DFT results

At the HSE06+BSE level, B2 Ga1 O6 Y1 [R-3] shows an E_B of the lowest-lying direct exciton of 1.178 eV, an energy of the lowest optically active exciton of 6.284 eV and a n at 589 nm including e–h interaction of 1.843.
According to r2SCAN, Ag2 Cr3 Nb1 S8 [C2] has a band-gap shift per unit pressure of -4.2 meV/GPa, a computed dE_g/d ln V of 0.36 eV, a computed slope of the minimum direct gap vs. ln(V/V_0) of 0.36 eV, a d ln μ/d ln V of the magnetic moment μ of 0.42 and a bulk modulus of 84.2 GPa.
At the r2SCAN+rVV10 shifted to the HSE06 gap level, K3Nd(C2O4)3·3H2O [P-1] (remark: 4f levels left out) shows an E_onset (direct absorption, α = 1/μm) of 5.25 eV, a computed absorption edge offset above E_g of 0.32 eV, an E_onset (direct absorption, α = 10/μm) of 6.37 eV, a direct absorption coefficient at 589 nm of 0.00 per μm and a maximum theoretical PV efficiency for a 0.5-micrometer-thick absorber (direct absorption only) of 0.0 %.
According to r2SCAN with spin–orbit coupling, holes in Be2 F8 K2 Sr1 [R-3m] (remark: The holes are so heavy that they may hop rather than move in bands, which the calculation assumes) has an absolute Seebeck coefficient S(T = 300 K) at doping level N = 1e+18 cm⁻³ of 815 uV/K, an absolute Seebeck coefficient S(T = 300 K) at doping level N = 1e+19 cm⁻³ of 616 uV/K, an absolute Seebeck coefficient S(T = 300 K) at doping level N = 1e+20 cm⁻³ of 419 uV/K and an absolute Seebeck coefficient S(T = 300 K) at doping level N = 1e+21 cm⁻³ of 226 uV/K.
According to HSE06, the C interstitial (C_i) in a-AlN (remark: this method missed its lab check in oxides; a learned potential made the glass; often inside a band) has a standard deviation of the site distribution of vertical levels for the -1 to -2 transition, referenced to the valence band top of 0.36 eV.
According to r2SCAN+rVV10, Hg1 In2 S1 Se3 [P1] has an E_f of -0.58 eV per atom.
At the r2SCAN+rVV10 with HSE06 band edges level, LaRu2(110) [Fd-3m]/Si(110) [Fd-3m], fit 2 (remark: this method failed a lab check: a barrier's change between two metals on one substrate) shows an n-type Schottky barrier height of 0.745 eV and a p-type Schottky barrier height of 0.371 eV.
According to r2SCAN, Mg1 Zn10 Zr1 [Pmmm] has an elastic stiffness constant C44 of 37.6 GPa, an elastic stiffness constant C55 of 57.0 GPa and an elastic stiffness constant C66 of 64.4 GPa.
According to r2SCAN+SOC, La1 N3 Zr2 [I4/mmm] has a volume of 14.2 Å³ per atom.
According to r2SCAN+rVV10, La1 Ni1 S5 Y1 [C2/m] has a D_calc of 4.49 g/cm3, a decomposition energy (negative if stable) of 99 meV atom⁻¹ and an E_coh of 5.25 eV per atom.
At the HSE06 level, La2 Mo1 O6 Zn1 [P-1] shows a computed bandgap energy of 1.87 eV.
According to PBEsol, Cs1 H4 P2 Rb1 [Pm] has a static dielectric constant κ of 7.2.
At the r2SCAN+rVV10 level, Bi2 O4 Sr1 [C2/m] shows a CB effective mass m_n* within the layers of 0.34 m0, an electron density-of-states effective mass of 1.2 m0, an electron effective density of states (Nc) at 300 K of 3.1e+19 per cm³, an energy offset of the second conduction band from the first of 0.24 eV, an effective mass of a hole (m*_h) of 2.2 m0 and an in-plane hole effective mass of 2.6 m0.
At the r2SCAN with spin–orbit coupling level, Pd1 Sr1 [Cmcm] (remark: The undoped crystal's own electrons and holes change the coefficient by 10 μV/K or more up to 10²¹ per cm³ at 300 K, up to 10²¹ at 600 K and up to 10²¹ at 900 K, and the second set's often at heavier doping and lower temperature too. Those values, of which some even have their sign reversed, hang on the overlap, and on giving electrons and holes the same relaxation time) shows an intrinsic Seebeck coefficient at 300 K of -2 uV/K, an intrinsic Seebeck coefficient at 600 K of -14 uV/K and an intrinsic Seebeck coefficient at 900 K of -19 uV/K.
At the r2SCAN+rVV10 level, a (010) slab of As1 Ge1 Y2 [Cmcm] shows an electron work function of 3.90 eV.
At the r2SCAN+rVV10 with HSE06 band edges level, the H interstitial (H_i) in rock-salt strontium monosulfide (at the allowed chemical potentials that minimize its formation energy) shows a midgap formation energy of 1.74 eV.